DFT results

| compound | symmetry | case | method | remark | result |
|---|---|---|---|---|---|
| MgAg₂SnS₄ | P4̄2m, No. 111 | -2% biaxial strain in the (001) plane | PBEsol | - | wavenumber of the lowest-lying optical phonon at the Brillouin zone centre (negative if imaginary) 17.36 1/cm |
| SrLaOsO₆ | P3̄1c, No. 163 | - | r2SCAN | - | calculated band gap of the insulating spin channel 1.71 eV |
| (001) Mg₂Au₃Zn surface | P4/mmm, No. 123 | half a plane of Zn termination above Au | r2SCAN | - | mean in-plane tensile surface stress 0.4 N/m |
| Zn₂SnSiP₄ | I4̄, No. 82 | - | HSE06 | - | calculated minimum vertical gap between the valence and conduction bands 2.20 eV; bandgap calculated with spin–orbit coupling (SOC) 2.00 eV; ρ_calc 3.99 g/cm³; decomposition energy (negative if stable) 8 meV/atom |
| 2H-MoSeS | P6₃mc, No. 186 | F on the Se site | HSE06 | - | trap level Et − Ev (+/0) 0.44 eV; trap depth Ec − Et (+/0) 0.92 eV |
| BaPt₂Zn₃ | P6/mmm, No. 191 | - | r2SCAN | - | Re εr at 633 nm wavelength -9.1; Im(ε) at 633 nm 9.0 |
| TmNiSb | F-43m | - | HSE06 | - | clamped-ion dielectric permittivity ε(∞) 15.0; refractive index 3.87; n_max − n_min 0.000; R (below Eg) 0.347; electronic polarizability 12.0 Å³ per formula unit |
| LaNiPt₂Al₄ | R3̄m, No. 166 | - | r2SCAN | - | reflectivity at 450 nm 45 %; reflectivity at 550 nm 43 %; reflectivity at 633 nm 49 %; reflectivity at 650 nm 51 % |
| C₄H₁₆As₂N₂O₈ | P2₁/c, No. 14 | - | r²SCAN+rVV10 | - | arsenic electric field gradient (Vzz) -8.77 ×10²¹ V/m²; As-site field-gradient asymmetry parameter 0.88; unsigned quadrupole coupling constant (QCC) of As 65.9 MHz; max. NQR freq. (As) 37.0 MHz; nitrogen electric field gradient (Vzz) -3.21 ×10²¹ V/m²; N-site field-gradient asymmetry parameter 0.85 |
| Mg₃ZnSe₄ | P4̄3m, No. 215 | Al on the Mg site | DD-RSH-CAM | - | trap level Et − Ev (+/0) 4.07 eV; trap depth Ec − Et (+/0) 0.05 eV; trap level Et − Ev (0/-) 4.08 eV; trap depth Ec − Et (0/-) 0.04 eV |
| GaP | - | defect pair of a missing Ga atom and Zn on the Ga site | HSE06 | Zn_Ga–v_Ga(0) can rearrange into a lower defect; the host may rearrange around Zn_Ga–v_Ga(0); Zn_Ga–v_Ga can rearrange into a lower defect; v_Ga can rearrange into a lower defect | association energy ((Zn_{Ga}-v_{Ga})⁰ formed from Zn_{Ga}⁻ + v_{Ga}⁰ + h⁺, positive if bound) 0.78 eV |
| CuSbF₆ | Fm3̄m, No. 225 | - | HSE06+SOC | - | ni at 300 K 3.4e+16 cm^-3; ni at 600 K 4.8e+18 cm^-3; ni at 900 K 3e+19 cm^-3 |
| TlUCl₄ | C2/c, No. 15 | - | r²SCAN+U | - | Tl 6s orbital occupancy per atom 2.0; centre of gravity of the occupied Tl 6s states with respect to the top of the valence band -4.56 eV; Tl 6p orbital occupancy per atom 0.6; U 6d orbital occupancy per atom 1.9; U 5f orbital occupancy per atom 3.0; centre of gravity of the occupied U 5f states with respect to the top of the valence band -0.62 eV |
| Ga₈Te₂Se₅S | P1, No. 1 | - | r²SCAN+D3(BJ) | - | length of lattice vector a 3.820 Å; cell parameter along the b axis 6.613 Å; lattice parameter c 16.69 Å |
| BiCrO₄ | Cmcm, No. 63 | - | r²SCAN+U | - | electron effective mass for density of states calculations 5.1 m_0; effective density of states in the conduction band at 300 K 2.9e+20 cm^-3; E(next same-spin CB) − E(lowest CB) 0.06 eV; effective mass of a hole (m*h) 3.9 m_0; valence-band density-of-states effective mass 4.2 m_0; Nv at 300 K 2.2e+20 cm^-3 |
| BaBiSe₂F | P4/nmm, No. 129 | n-type conduction | HSE06+SOC | - | (S²σ/τ)_max at T = 300 K 14 ×10¹⁰ W/(m K² s); (S²σ/τ)_max at T = 600 K 26 ×10¹⁰ W/(m K² s); (S²σ/τ)_max at T = 900 K 38 ×10¹⁰ W/(m K² s) |